DFT results

compound	space group	case	method	remark	result
rhombohedral La2PtTe	#166	-	HSE	without LO-TO splitting	highest Γ-point phonon frequency 143 cm^-1
SrPtAs	P-6m2	-	r²SCAN	-	absolute value of the nuclear quadrupole coupling constant of arsenic 61.6 MHz; maximum arsenic nuclear quadrupole resonance (NQR) frequency 30.8 MHz
amorphous GeAsSe (atomic ratio Ge:As:Se = 16:11:73)	-	-	r²SCAN+rVV10	a learned potential made the glass	ρ 4.275 g/cm^3; E 14.307 GPa; mean coordination number ⟨r⟩ 2.431; average distance between bonded atoms 2.389 Å; formation energy E_f -0.096 eV per atom
trigonal antimony triselenide	#164	temperature: 600, bands: hse06, doping: 19	Boltzmann transport at a constant relaxation time (r²SCAN's bands fitted to HSE06's, with spin-orbit coupling)	-	S (n_e = 10¹⁹ cm⁻³, T = 600 K, constant τ) -199 uV/K; electron conductivity effective mass at 600 K and a carrier concentration of 10¹⁹ cm⁻³ 0.22 m₀; n-type complexity factor N_v*K* at 600 K and n = 10¹⁹ cm⁻³ 1.0; maximum n-type power factor at 600 K (τ = 10 fs) 7.4 μW/(cm K²); peak thermoelectric power factor (PF) for electrons along the most favorable axis at 600 K with a constant relaxation time of 10 fs 33.6 μW/(cm K²); peak σS² along the most favorable axis relative to σS² along the least favorable axis at equal n-type doping (600 K) 1.9
monoclinic Cs2Na2MgZnO4	#5	-	GGA-PBEsol	-	mean high-frequency relative permittivity 3.662; directionally averaged long-wavelength refractive index 1.914
Ti4GeSi	P4/mcc	-	r²SCAN	-	electron occupation of the 3d subshell per titanium atom 3.0; centre of gravity of the occupied Ti 3d states with respect to the Fermi energy -1.27 eV; electron occupation of the 4s subshell per germanium atom 1.3; centre of gravity of the occupied Ge 4s states with respect to the Fermi energy -9.21 eV; electron occupation of the 4p subshell per germanium atom 3.2; centre of gravity of the occupied Ge 4p states with respect to the Fermi energy -3.39 eV
(001)-oriented monoclinic SrGeS3 surface	#12	outermost layer SrS3, subsurface 2 Ge	r²SCAN+rVV10	-	mean tensile surface stress (τ_11 + τ_22)/2 0.4 N/m
LiVSi2O6	C2/c	Li migration by the interstitial mechanism, charge: 1, path: the easiest	r²SCAN+U on a learned potential's paths	-	activation barrier for hopping 0.54 eV
cubic Mo3Ni2N	#213	neutral H_i defect, 24 atoms/cell	r²SCAN	-	largest displacement of a host atom 0.096 Å
LaCu2ScO2Se2	P4mm	-	r²SCAN	signs depend on the cell's orientation	lattice-mediated part of the Pockels coefficient r51 8.38 pm/V; lattice-mediated part of the Pockels coefficient r13 0.23 pm/V; lattice-mediated part of the Pockels coefficient r33 1.04 pm/V
orthorhombic Sn2O(CO3)	#19	-	r²SCAN	-	ΔH_f -1.38 eV per atom
orthorhombic HfPd6Ge	#65	-	r²SCAN	-	small-sphere absorption in water over the 400–700 nm range 10 μm²/μm³; small-sphere absorption in water over the 700–1350 nm range 3.0 μm²/μm³
monoclinic Y5ScNi2Zn4	#12	under biaxial strain of +3% in the (001) plane	optB88-vdW	-	density of states within about 0.4 eV of the Fermi energy 0.761 states/eV per atom
Fr2PBr5	I4mm	-	r²SCAN+rVV10	-	energy above hull (E_hull) 40 meV atom⁻¹; mass density 4.67 g/cm^3; SOC-corrected formation energy -1.182 eV per atom
CuBeGaSe3	Cm	Ga on Cu's site	r²SCAN with HSE06 band edges	further charges may be stable	emission linewidth at 300 K for hole capture by the +1 charge state 0.37 eV
Ba2Sr2Sn15	R-3m	-	r²SCAN	-	bare intraband plasma frequency ħω_p 3.14 eV; lowest of the three principal unscreened plasma energies 3.03 eV; lowest volume plasmon energy E_p 11.96 eV; plasmonic figure of merit −ε′/ε″ at 633 nm 0.36; opaque-surface solar absorptance α_sol 30 %; T_vis of a 10 nm film 15 %